When cubic InBi3Ba4O12 (Im-3m) is calculated with r²SCAN, the absorption of a small sphere in water (400 to 700 nm) is 5.4 μm²/μm³ and the absorption of a small sphere in water (700 to 1350 nm) is 24 μm²/μm³.

When tetragonal Ag4RuY5 (P4/mmm) is calculated with r²SCAN, the absorption of a small sphere in water (400 to 700 nm) is 28 μm²/μm³ and the absorption of a small sphere in water (700 to 1350 nm) is 8.1 μm²/μm³.

We ran r²SCAN on ScNiIrSn (F-43m) and found that its absorption of a small sphere in water (400 to 700 nm) is 14 μm²/μm³ and its absorption of a small sphere in water (700 to 1350 nm) is 7.8 μm²/μm³.

We ran r²SCAN on tetragonal PdPaP2 (I4/mmm) and found that its absorption of a small sphere in water (400 to 700 nm) is 13 μm²/μm³ and its absorption of a small sphere in water (700 to 1350 nm) is 3.8 μm²/μm³.